DFT results

r2SCAN+rVV10 run on rhombohedral Ni₂SeS [R3̄m] finished: density = 6.38 g/cm³, energy above competing phases = 52 meV/atom, cohesive energy = 4.28 eV/atom, states at Fermi level = 0.13 per eV per atom
r2SCAN+rVV10 run on monoclinic Sc₅GeS₅ [C2/m] finished: density = 3.52 g/cm³, energy above competing phases = 11 meV/atom, cohesive energy = 5.69 eV/atom, states at Fermi level = 0.20 per eV per atom